Computed values

formula & symmetry & method & remark & result \\
\hline
ScB2N3 & Fmm2 & DFT-LDA & - & cell volume V 265.5 Å³; number of formula units Z 4; volume per atom 11.06 Å³ \\
Rh$_4$CaAs$_2$ & P4$_2$/mnm, #136 & r2SCAN meta-GGA & - & cell volume (Z = 2) 227.1 Å³ \\
SnTiPb$_2$O$_6$ & I4mm, #107 & GGA-PBEsol & - & unit cell volume (20 atoms) 258.7 Å³ \\
orthorhombic VO$_5$S & - & r2SCAN+U & - & cell volume (28 atoms) 329.6 Å³ \\
tetragonal WO$_3$ & P4/nmm, #129 & r2SCAN meta-GGA & - & cell volume (Z = 2) 111.6 Å³ \\
AlN & - & rev-vdW-DF2 & - & conventional cell volume 42.24 Å³; number of atoms in the cell 4 \\
Ga$_2$ZnPt$_2$ & P$\bar{3}$m1, #164 & DFT-LDA & - & volume of the conventional unit cell 78.33 Å³; number of formula units Z 1 \\
NaAlF4 & Cmcm & r2SCAN meta-GGA & - & cell volume 283.7 Å³; number of formula units Z 4 \\
Mo$_2$ZrO$_8$ & C2/m, #12 & PET-MAD-S 1.6+D3(BJ) (machine-learned potential) & - & volume of the unit cell (Z = 2) 321.7 Å³ \\
TiZrGe$_2$Se$_8$ & Immm, #71 & GGA-PBE & - & cell volume 592.5 Å³; number of atoms in the cell 24; volume per atom 24.69 Å³ \\
Cu$_2$BaO$_2$ & I4$_1$/amd, #141 & MACE-MPA-0 (machine-learned potential) & - & unit cell volume 337.6 Å³; number of formula units Z 4; volume per atom 16.88 Å³ \\
Li$_2$BrCl & Imma, #74 & r2SCAN meta-GGA & - & cell volume 589.6 Å³; number of formula units Z 8 \\
K5CuO2(CO3) & Aem2 & r2SCAN meta-GGA & - & volume of the conventional unit cell 971.0 Å³; number of atoms in the cell 48 \\
BiYGd & I4/mmm, #139 & HSE06 hybrid DFT & - & unit-cell volume (Z = 4) 359.2 Å³ \\
Al$_2$Ga$_2$NAs$_3$ & Amm2, #38 & GGA-PBEsol & - & unit cell volume 308.2 Å³; number of atoms in the cell 16; volume per atom 19.26 Å³ \\
BiInCdMg & Pmmm, #47 & MACE-MPA-0 (machine-learned potential) & doubtful: it relaxed to a cell whose proportions differ from the given one's by over 8% & conventional cell volume 104.4 Å³; number of atoms in the cell 4 \\